[r²SCAN] LuAgTe2 (space group P3m1): a-axis lattice thermal conductivity at 300 K (r2SCAN, phonon BTE) = 0.92 W/m-K, b-axis lattice thermal conductivity at 300 K from the Boltzmann transport equation with r2SCAN = 0.92 W/m-K, r2SCAN BTE lattice thermal conductivity along c at 300 K = 0.64 W/m-K, phonon mean free path at 50% cumulative lattice thermal conductivity at 300 K (BTE, r2SCAN) = 35.3 nm, lattice contribution to the thermal conductivity at 300 K (directional average, single isotope per element, r2SCAN + BTE) = 0.83 W/m-K, four-phonon (4ph) share of scattering among the phonons responsible for heat transport at 300 K from the Peierls–Boltzmann equation in r2SCAN = 25.9 %
[r²SCAN] double perovskite Sr2ScNbO6 (space group P21/c): a-axis lattice thermal conductivity at 300 K (r2SCAN, phonon BTE) = 3.09 W/m-K, b-axis lattice thermal conductivity at 300 K from the Boltzmann transport equation with r2SCAN = 3.31 W/m-K, r2SCAN BTE lattice thermal conductivity along c at 300 K = 3.19 W/m-K, phonon mean free path at 50% cumulative lattice thermal conductivity at 300 K (BTE, r2SCAN) = 13.9 nm, lattice contribution to the thermal conductivity at 300 K (directional average, single isotope per element, r2SCAN + BTE) = 3.21 W/m-K, four-phonon (4ph) share of scattering among the phonons responsible for heat transport at 300 K from the Peierls–Boltzmann equation in r2SCAN = 11.9 %
[r²SCAN] cubic trizinc dinitride: a-axis lattice thermal conductivity at 300 K (r2SCAN, phonon BTE) = 2.93 W/m-K, b-axis lattice thermal conductivity at 300 K from the Boltzmann transport equation with r2SCAN = 2.93 W/m-K, r2SCAN BTE lattice thermal conductivity along c at 300 K = 2.93 W/m-K, phonon mean free path at 50% cumulative lattice thermal conductivity at 300 K (BTE, r2SCAN) = 35.6 nm, lattice contribution to the thermal conductivity at 300 K (directional average, single isotope per element, r2SCAN + BTE) = 2.96 W/m-K, four-phonon (4ph) share of scattering among the phonons responsible for heat transport at 300 K from the Peierls–Boltzmann equation in r2SCAN = 9.0 %
[r²SCAN] Ca3Ge2O7 (space group Cmc21): a-axis lattice thermal conductivity at 300 K (r2SCAN, phonon BTE) = 4.50 W/m-K, b-axis lattice thermal conductivity at 300 K from the Boltzmann transport equation with r2SCAN = 4.99 W/m-K, r2SCAN BTE lattice thermal conductivity along c at 300 K = 5.18 W/m-K, phonon mean free path at 50% cumulative lattice thermal conductivity at 300 K (BTE, r2SCAN) = 32.7 nm, lattice contribution to the thermal conductivity at 300 K (directional average, single isotope per element, r2SCAN + BTE) = 4.91 W/m-K, four-phonon (4ph) share of scattering among the phonons responsible for heat transport at 300 K from the Peierls–Boltzmann equation in r2SCAN = 8.1 %
[r²SCAN+rVV10] Mg2Sn2AsP3 (space group C2): a-axis lattice thermal conductivity at 300 K (r2SCAN, phonon BTE) = 15.72 W/m-K, b-axis lattice thermal conductivity at 300 K from the Boltzmann transport equation with r2SCAN = 12.76 W/m-K, r2SCAN BTE lattice thermal conductivity along c at 300 K = 13.90 W/m-K, phonon mean free path at 50% cumulative lattice thermal conductivity at 300 K (BTE, r2SCAN) = 214.9 nm, lattice contribution to the thermal conductivity at 300 K (directional average, single isotope per element, r2SCAN + BTE) = 14.78 W/m-K, four-phonon (4ph) share of scattering among the phonons responsible for heat transport at 300 K from the Peierls–Boltzmann equation in r2SCAN = 8.0 %
[r²SCAN+rVV10] NaBiGeTe3 (space group P3m1): a-axis lattice thermal conductivity at 300 K (r2SCAN, phonon BTE) = 1.00 W/m-K, b-axis lattice thermal conductivity at 300 K from the Boltzmann transport equation with r2SCAN = 1.00 W/m-K, r2SCAN BTE lattice thermal conductivity along c at 300 K = 0.49 W/m-K, phonon mean free path at 50% cumulative lattice thermal conductivity at 300 K (BTE, r2SCAN) = 8.1 nm, lattice contribution to the thermal conductivity at 300 K (directional average, single isotope per element, r2SCAN + BTE) = 0.83 W/m-K, four-phonon (4ph) share of scattering among the phonons responsible for heat transport at 300 K from the Peierls–Boltzmann equation in r2SCAN = 11.4 %
[r²SCAN] Cu2InGaO4 (space group P-3m1): a-axis lattice thermal conductivity at 300 K (r2SCAN, phonon BTE) = 9.95 W/m-K, b-axis lattice thermal conductivity at 300 K from the Boltzmann transport equation with r2SCAN = 9.95 W/m-K, r2SCAN BTE lattice thermal conductivity along c at 300 K = 21.44 W/m-K, phonon mean free path at 50% cumulative lattice thermal conductivity at 300 K (BTE, r2SCAN) = 73.3 nm, lattice contribution to the thermal conductivity at 300 K (directional average, single isotope per element, r2SCAN + BTE) = 14.03 W/m-K, four-phonon (4ph) share of scattering among the phonons responsible for heat transport at 300 K from the Peierls–Boltzmann equation in r2SCAN = 9.8 %
[r²SCAN] CaFeOSe (space group Pnma) (remark: without scattering by spins): a-axis lattice thermal conductivity at 300 K (r2SCAN, phonon BTE) = 5.07 W/m-K, b-axis lattice thermal conductivity at 300 K from the Boltzmann transport equation with r2SCAN = 5.63 W/m-K, r2SCAN BTE lattice thermal conductivity along c at 300 K = 4.00 W/m-K, lattice contribution to the thermal conductivity at 300 K (directional average, single isotope per element, r2SCAN + BTE) = 4.95 W/m-K, maximum directional lattice thermal conductivity at 300 K from the Boltzmann transport equation with r2SCAN = 5.63 W/m-K
[r²SCAN] CuZn3InS5 (space group P1): a-axis lattice thermal conductivity at 300 K (r2SCAN, phonon BTE) = 12.89 W/m-K, b-axis lattice thermal conductivity at 300 K from the Boltzmann transport equation with r2SCAN = 11.68 W/m-K, r2SCAN BTE lattice thermal conductivity along c at 300 K = 11.19 W/m-K, phonon mean free path at 50% cumulative lattice thermal conductivity at 300 K (BTE, r2SCAN) = 262.4 nm, lattice contribution to the thermal conductivity at 300 K (directional average, single isotope per element, r2SCAN + BTE) = 12.07 W/m-K, four-phonon (4ph) share of scattering among the phonons responsible for heat transport at 300 K from the Peierls–Boltzmann equation in r2SCAN = 15.9 %
[r²SCAN] MnIr2Se4 (space group C2/m) (remark: without scattering by spins): a-axis lattice thermal conductivity at 300 K (r2SCAN, phonon BTE) = 2.73 W/m-K, b-axis lattice thermal conductivity at 300 K from the Boltzmann transport equation with r2SCAN = 8.00 W/m-K, r2SCAN BTE lattice thermal conductivity along c at 300 K = 6.67 W/m-K, lattice contribution to the thermal conductivity at 300 K (directional average, single isotope per element, r2SCAN + BTE) = 5.42 W/m-K, maximum directional lattice thermal conductivity at 300 K from the Boltzmann transport equation with r2SCAN = 8.00 W/m-K
[r²SCAN] BaCu2O2 (space group I41/amd): a-axis lattice thermal conductivity at 300 K (r2SCAN, phonon BTE) = 3.21 W/m-K, b-axis lattice thermal conductivity at 300 K from the Boltzmann transport equation with r2SCAN = 3.21 W/m-K, r2SCAN BTE lattice thermal conductivity along c at 300 K = 2.28 W/m-K, phonon mean free path at 50% cumulative lattice thermal conductivity at 300 K (BTE, r2SCAN) = 11.2 nm, lattice contribution to the thermal conductivity at 300 K (directional average, single isotope per element, r2SCAN + BTE) = 2.92 W/m-K, four-phonon (4ph) share of scattering among the phonons responsible for heat transport at 300 K from the Peierls–Boltzmann equation in r2SCAN = 14.7 %
[r²SCAN] CuPtF6 (space group P-1) (remark: without scattering by spins): a-axis lattice thermal conductivity at 300 K (r2SCAN, phonon BTE) = 3.14 W/m-K, b-axis lattice thermal conductivity at 300 K from the Boltzmann transport equation with r2SCAN = 2.97 W/m-K, r2SCAN BTE lattice thermal conductivity along c at 300 K = 3.23 W/m-K, lattice contribution to the thermal conductivity at 300 K (directional average, single isotope per element, r2SCAN + BTE) = 3.14 W/m-K, maximum directional lattice thermal conductivity at 300 K from the Boltzmann transport equation with r2SCAN = 3.44 W/m-K
[r²SCAN+rVV10] Cd2AsI (space group Pna21): a-axis lattice thermal conductivity at 300 K (r2SCAN, phonon BTE) = 0.39 W/m-K, b-axis lattice thermal conductivity at 300 K from the Boltzmann transport equation with r2SCAN = 0.51 W/m-K, r2SCAN BTE lattice thermal conductivity along c at 300 K = 0.50 W/m-K, phonon mean free path at 50% cumulative lattice thermal conductivity at 300 K (BTE, r2SCAN) = 10.9 nm, lattice contribution to the thermal conductivity at 300 K (directional average, single isotope per element, r2SCAN + BTE) = 0.47 W/m-K, four-phonon (4ph) share of scattering among the phonons responsible for heat transport at 300 K from the Peierls–Boltzmann equation in r2SCAN = 35.0 %
[r²SCAN] calcium metavanadate (space group C2/m): a-axis lattice thermal conductivity at 300 K (r2SCAN, phonon BTE) = 2.09 W/m-K, b-axis lattice thermal conductivity at 300 K from the Boltzmann transport equation with r2SCAN = 6.77 W/m-K, r2SCAN BTE lattice thermal conductivity along c at 300 K = 3.56 W/m-K, phonon mean free path at 50% cumulative lattice thermal conductivity at 300 K (BTE, r2SCAN) = 6.7 nm, lattice contribution to the thermal conductivity at 300 K (directional average, single isotope per element, r2SCAN + BTE) = 4.09 W/m-K, four-phonon (4ph) share of scattering among the phonons responsible for heat transport at 300 K from the Peierls–Boltzmann equation in r2SCAN = 20.9 %
[r²SCAN] silicon(IV) sulfide (space group Fd-3m): a-axis lattice thermal conductivity at 300 K (r2SCAN, phonon BTE) = 12.39 W/m-K, b-axis lattice thermal conductivity at 300 K from the Boltzmann transport equation with r2SCAN = 12.39 W/m-K, r2SCAN BTE lattice thermal conductivity along c at 300 K = 12.39 W/m-K, phonon mean free path at 50% cumulative lattice thermal conductivity at 300 K (BTE, r2SCAN) = 68.1 nm, lattice contribution to the thermal conductivity at 300 K (directional average, single isotope per element, r2SCAN + BTE) = 12.54 W/m-K, four-phonon (4ph) share of scattering among the phonons responsible for heat transport at 300 K from the Peierls–Boltzmann equation in r2SCAN = 2.7 %
[r²SCAN+rVV10] Cs2Ag2Cu2TaVTe8 (space group P2): a-axis lattice thermal conductivity at 300 K (r2SCAN, phonon BTE) = 0.90 W/m-K, b-axis lattice thermal conductivity at 300 K from the Boltzmann transport equation with r2SCAN = 0.78 W/m-K, r2SCAN BTE lattice thermal conductivity along c at 300 K = 0.32 W/m-K, phonon mean free path at 50% cumulative lattice thermal conductivity at 300 K (BTE, r2SCAN) = 15.0 nm, lattice contribution to the thermal conductivity at 300 K (directional average, single isotope per element, r2SCAN + BTE) = 0.67 W/m-K, four-phonon (4ph) share of scattering among the phonons responsible for heat transport at 300 K from the Peierls–Boltzmann equation in r2SCAN = 13.0 %
[r²SCAN] zirconium(IV) oxide (space group P21/m): a-axis lattice thermal conductivity at 300 K (r2SCAN, phonon BTE) = 13.16 W/m-K, b-axis lattice thermal conductivity at 300 K from the Boltzmann transport equation with r2SCAN = 14.88 W/m-K, r2SCAN BTE lattice thermal conductivity along c at 300 K = 13.40 W/m-K, phonon mean free path at 50% cumulative lattice thermal conductivity at 300 K (BTE, r2SCAN) = 37.5 nm, lattice contribution to the thermal conductivity at 300 K (directional average, single isotope per element, r2SCAN + BTE) = 13.71 W/m-K, four-phonon (4ph) share of scattering among the phonons responsible for heat transport at 300 K from the Peierls–Boltzmann equation in r2SCAN = 4.0 %; vs experimental value: ZrO2 (phase not stated): thermal conductivity = 2.09 W/(m K) (ceramic, 293 K, 3-10% porosity), thermal conductivity = 2.1 W/(m K) (ceramic, 298 K)
[r²SCAN+rVV10] Ag2MgSiTe4 (space group I-42m): a-axis lattice thermal conductivity at 300 K (r2SCAN, phonon BTE) = 1.11 W/m-K, b-axis lattice thermal conductivity at 300 K from the Boltzmann transport equation with r2SCAN = 1.11 W/m-K, r2SCAN BTE lattice thermal conductivity along c at 300 K = 0.73 W/m-K, phonon mean free path at 50% cumulative lattice thermal conductivity at 300 K (BTE, r2SCAN) = 12.7 nm, lattice contribution to the thermal conductivity at 300 K (directional average, single isotope per element, r2SCAN + BTE) = 1.00 W/m-K, four-phonon (4ph) share of scattering among the phonons responsible for heat transport at 300 K from the Peierls–Boltzmann equation in r2SCAN = 27.0 %